Computed values

formula; space group; theory; result
BaPt3Se4; P4/m; r2SCAN; net magnetic moment μ 0.0 μB/atom
AgBi2O2I3; I4/mmm; r2SCAN+rVV10; calculated E_gap 0.0 eV